Calculations on cubic HfSb (#198) with r²SCAN yield a bulk modulus B of 117 GPa.
With r2SCAN+U, we obtain for rhombohedral Cs₃V₇O₁₆ (#160) a density of 3.36 g/cm3 and a ΔE vs. competing phases of 21 meV atom⁻¹.
With r2SCAN, of the electrons alone, at long wavelengths, we obtain for RbNa3(SO4)2 (P-3m1) a n_max − n_min of 0.002 and an optical refractive index of 1.513.
Calculations on cubic Th₃Pt₃Sb₄ (#220) with r2SCAN+rVV10 yield a density of 12.13 g/cm3, a ΔE vs. competing phases of -223 meV atom⁻¹ and an atomization energy per atom of 6.13 eV atom⁻¹.
With PET-OMat-S (machine-learned potential), we obtain for trigonal InAl₂Sb₃ (#156) an orientation-averaged phonon thermal conductivity at 300 K of 12.01 W/(m K), a lattice thermal conductivity κ_⊥ (normal to c) at 300 K of 13.46 W/(m K), a κ_ph ∥ c at 300 K of 9.091 W/(m K) and a directionally averaged lattice thermal conductivity at 300 K without isotope scattering of 12.14 W/(m K).
Calculations on trigonal HfWCN (#156) with r2SCAN+D3(BJ)-ATM yield a computed VBM–CBM gap of 0.00 eV.
Calculations on RuRh2Pd5 (R-3m) with PBE yield a density of 11.79 g/cm3, a ΔE vs. competing phases of 9 meV atom⁻¹, an atomization energy per atom of 4.59 eV atom⁻¹ and a Fermi-level density of states of 1.62 per eV per atom.
Calculations on orthorhombic potassium tetrabromoindate (#52) with r2SCAN+rVV10 with independent particles and HSE06's gap yield an absorption coefficient at 589 nm of 0.00 per μm.